Simulation summary

When ZrSi2O6 (C2/c) (T/K = 600) is calculated with r²SCAN, the third-order force as a percentage of the second-order force for classical thermal displacements is 18, the 100 × τ_4ph⁻¹/τ_total⁻¹ for heat-carrying modes is 21 and the percentage contribution of tunneling to thermal conductivity is 13.
When ZnSc2GeO6 (R3) (T/K = 300) is calculated with r²SCAN, the third-order force as a percentage of the second-order force for classical thermal displacements is 15, the 100 × τ_4ph⁻¹/τ_total⁻¹ for heat-carrying modes is 12 and the percentage contribution of tunneling to thermal conductivity is 7.
We ran r²SCAN on LaCuO3 (Pbcm) (at 300 K) and found that its third-order force as a percentage of the second-order force for classical thermal displacements is 15, its 100 × τ_4ph⁻¹/τ_total⁻¹ for heat-carrying modes is 3 and its percentage contribution of tunneling to thermal conductivity is 3.
When the rubidium gold bromide RbAuBr4 (P2_1/c) (T/K = 300) is calculated with r2SCAN+rVV10, the third-order force as a percentage of the second-order force for classical thermal displacements is 22, the 100 × τ_4ph⁻¹/τ_total⁻¹ for heat-carrying modes is 17 and the percentage contribution of tunneling to thermal conductivity is 34.
We ran r2SCAN+U on the nickel gold fluoride NiAu2F8 (P2_1/c) (T/K = 600) and found that its third-order force as a percentage of the second-order force for classical thermal displacements is 24, its 100 × τ_4ph⁻¹/τ_total⁻¹ for heat-carrying modes is 26 and its percentage contribution of tunneling to thermal conductivity is 37.
We ran r²SCAN on Mg3SeO6 (R-3) (T/K = 300) and found that its third-order force as a percentage of the second-order force for classical thermal displacements is 11, its 100 × τ_4ph⁻¹/τ_total⁻¹ for heat-carrying modes is 4 and its percentage contribution of tunneling to thermal conductivity is 5.
When BaNi2(AsO4)2 (R-3) (T/K = 300) is calculated with r2SCAN+U, the third-order force as a percentage of the second-order force for classical thermal displacements is 16, the 100 × τ_4ph⁻¹/τ_total⁻¹ for heat-carrying modes is 9 and the percentage contribution of tunneling to thermal conductivity is 8.
When Mg2VO3 (Immm) (at 600 K) is calculated with r2SCAN+U, the third-order force as a percentage of the second-order force for classical thermal displacements is 20, the 100 × τ_4ph⁻¹/τ_total⁻¹ for heat-carrying modes is 13 and the percentage contribution of tunneling to thermal conductivity is 3.
When spinel HgAl2S4 (T/K = 300) is calculated with r²SCAN, the third-order force as a percentage of the second-order force for classical thermal displacements is 17, the 100 × τ_4ph⁻¹/τ_total⁻¹ for heat-carrying modes is 9 and the percentage contribution of tunneling to thermal conductivity is 12.
When the lithium barium aluminum sulfide LiBa2AlS4 (P2_1/m) (T/K = 300) is calculated with r2SCAN+rVV10, the third-order force as a percentage of the second-order force for classical thermal displacements is 19, the 100 × τ_4ph⁻¹/τ_total⁻¹ for heat-carrying modes is 22 and the percentage contribution of tunneling to thermal conductivity is 13.
When wurtzite-derived Zn2PN3 (T/K = 300) is calculated with r²SCAN, the third-order force as a percentage of the second-order force for classical thermal displacements is 13, the 100 × τ_4ph⁻¹/τ_total⁻¹ for heat-carrying modes is 5 and the percentage contribution of tunneling to thermal conductivity is 1.
When α-SnS (Pnma) (T/K = 600) is calculated with r2SCAN+rVV10, the third-order force as a percentage of the second-order force for classical thermal displacements is 30, the 100 × τ_4ph⁻¹/τ_total⁻¹ for heat-carrying modes is 18 and the percentage contribution of tunneling to thermal conductivity is 13.